Calculated properties

| Compound | Space group | System | Method | Mean isomer shift against CaSnO3 or SnO2 [mm/s] |
|---|---|---|---|---|
| Sn2PdNiLa | P4/nmm | 119Sn Mössbauer spectroscopy | DFT (r2SCAN) | 1.73 |